## TiMnV4Mo2 [Pmmn]
SevenNet-l3i5 (machine-learned potential) results
cell volume V: 224.0 Å³
number of atoms in the cell: 16

## Hg5O3Br [P-1, no. 2]
r2SCAN+rVV10 results
unit cell volume: 358.9 Å³
number of atoms in the cell: 18

## Al2C3N6 [R-3c, no. 167]
r2SCAN+SOC results
conventional cell volume (hexagonal axes, Z = 6): 701.9 Å³
volume per atom: 10.64 Å³

## Y6Rh2Al5GaGe4 [Amm2, no. 38]
HSE06 results
volume of the conventional unit cell: 703.3 Å³
number of atoms in the cell: 36
volume per atom: 19.54 Å³

## cubic perovskite CsCdCl3
MACE-MPA-0 (machine-learned potential) results
unit cell volume (Z = 1): 152.6 Å³

## cerium palladium arsenide (CePdAs2) [P4/nmm, no. 129]
PET-OMat-S (machine-learned potential) results
cell volume V (8 atoms): 161.8 Å³

## calcite-type ScBO3
r2SCAN results
unit-cell volume (hexagonal axes): 300.5 Å³
number of atoms in the cell: 30

## In2AlGaS6 [P1]
PBEsol results
unit-cell volume: 237.6 Å³
number of formula units Z: 1
volume per atom: 23.76 Å³

## tungsten arsenide (WAs) [I41md, no. 109]
HSE06 results
unit-cell volume (Z = 4): 127.9 Å³

## MoPt2 intermetallic [I4/mmm, no. 139]
SevenNet-l3i5 (machine-learned potential) results
remark: doubtful: it relaxed to a cell whose proportions differ from the given one's by over 8%
volume of the unit cell (6 atoms): 93.80 Å³
volume per atom: 15.63 Å³

## CdZnSe2 [P3m1]
PET-MAD-S 1.6 (machine-learned potential) results
cell volume: 102.8 Å³
number of formula units Z: 1
volume per atom: 25.70 Å³

## ordered Ta0.2Nb0.8C [P-6m2, no. 187]
PET-OMAD-S (machine-learned potential) results
volume of the unit cell: 113.3 Å³
number of atoms in the cell: 10

## Ni4AgAl3 [P4/mmm]
r2SCAN results
unit cell volume: 97.97 Å³
number of atoms in the cell: 8

## MgZnGaS3Cl [P2/c, no. 13]
HSE06 results
unit-cell volume: 624.7 Å³
number of atoms in the cell: 28

## Sr2Ge2Se5 [P21/c, no. 14]
r2SCAN+rVV10 results
cell volume V: 954.0 Å³
number of atoms in the cell: 36

## Ga5Al3Te3Se5 [P3m1, no. 156]
rev-vdW-DF2 results
cell volume V: 435.5 Å³
number of formula units Z: 1

## Nb6CrGa intermetallic [Pm-3, no. 200]
r2SCAN results
unit cell volume: 137.2 Å³
number of atoms in the cell: 8
volume per atom: 17.15 Å³

## copper cadmium oxide (Cu2CdO4) [I41/a, no. 88]
LDA results
unit-cell volume: 288.2 Å³
number of formula units Z: 4

## cesium potassium arsenide (CsK2As) [Fm-3m, no. 225]
PBEsol results
unit cell volume: 552.6 Å³
number of formula units Z: 4

## InB4PSb4 [I-4, no. 82]
HSE06 results
cell volume V (20 atoms): 376.6 Å³
volume per atom: 18.83 Å³

## scandium titanium phosphide (ScTiP) [P4/nmm, no. 129]
r2SCAN+SOC results
cell volume (6 atoms): 99.73 Å³

## Ni6FeIr intermetallic [P-3m1, no. 164]
MACE-MPA-0 (machine-learned potential) results
cell volume (16 atoms): 185.3 Å³

## ZrTa2Fe3 [P4/mmm]
SevenNet-l3i5 (machine-learned potential) results
conventional cell volume (Z = 1): 89.51 Å³

## C5N4 [I-43m, no. 217]
HSE06 results
unit-cell volume (18 atoms): 327.6 Å³

## Al4Si [I4/m]
HSE06 results
unit cell volume: 157.5 Å³
number of formula units Z: 2

## WNbS2Te2 [P-6m2, no. 187]
PBE+D3(BJ) results
volume of the unit cell: 124.1 Å³
number of formula units Z: 1
volume per atom: 20.68 Å³

## TiFePt2 intermetallic [I4/mmm, no. 139]
r2SCAN results
cell volume (8 atoms): 115.5 Å³

## AuPdSn2 intermetallic [P-3m1, no. 164]
PBEsol results
cell volume V: 83.44 Å³
number of atoms in the cell: 4

## MnFeS3 [P21/m]
r2SCAN results
remark: doubtful
cell volume V: 171.7 Å³
number of atoms in the cell: 10
volume per atom: 17.17 Å³

## cesium potassium silver oxide (CsKAg2O4) [C2, no. 5]
MACE-MPA-0 (machine-learned potential) results
volume of the conventional unit cell: 388.9 Å³
number of formula units Z: 2

## MnCoLiAu6 intermetallic [Cm, no. 8]
r2SCAN results
cell volume V: 292.0 Å³
number of formula units Z: 2

## Ba3SrHf2Se4S4 [P1, no. 1]
PBEsol results
unit cell volume: 430.6 Å³
number of formula units Z: 1